First-principles data

## cubic PtCuNi (space group F-43m, no. 216)
GGA-PBE results
cell volume: 179.1 Å³
number of formula units Z: 4

## tetragonal Ti₂Pd₃Cu (space group P4mm, no. 99)
r²SCAN results
cell volume (6 atoms): 88.38 Å³

## monoclinic Zn₂GaAl₂InO₈ (space group C2/m, no. 12)
GGA-PBE results
cell volume (28 atoms): 304.9 Å³
volume per atom: 10.89 Å³

## hexagonal BaAu (space group P6₃/mmc, no. 194)
TM results
cell volume (4 atoms): 135.7 Å³

## C10H12N2O2 (space group P21)
r2SCAN+rVV10 results
cell volume: 434.7 Å³
number of atoms in the cell: 52

## V4W3Ru (space group Pmmm)
r²SCAN results
cell volume (Z = 1): 113.1 Å³

## cubic perovskite BaMoO₃
SevenNet-l3i5 (machine-learned potential) results
cell volume (5 atoms): 71.64 Å³
volume per atom: 14.33 Å³

## tetragonal Ta₅W₃ (space group P4/mmm, no. 123)
HSE12 results
cell volume (8 atoms): 137.1 Å³